DFT results

- BiLiOSe [No. 129]: rVV10 unit cell volume 147.4 Å³, number of atoms in the cell 8
- CaMgSi [P4/nmm]: PET-OMAD-S (machine-learned potential) unit cell volume 136.3 Å³, number of formula units Z 2
- Si₂GeC [No. 115]: PBEsol unit cell volume 60.03 Å³, number of atoms in the cell 4, volume per atom 15.01 Å³
- CuLaS₂ [No. 14]: PBEsol unit cell volume 316.9 Å³, number of formula units Z 4
- TaAu5 [P-62m]: r2SCAN unit cell volume (6 atoms) 104.0 Å³
- SnCu₃I₆ [No. 149]: r2SCAN+rVV10 unit cell volume 628.2 Å³, number of formula units Z 2
- ZnCd₃Ca [No. 107]: BEEF-vdW unit cell volume 252.3 Å³, number of formula units Z 2
- Zn₄Ge₄TeSe₃ [No. 156]: LDA unit cell volume 232.5 Å³, number of atoms in the cell 12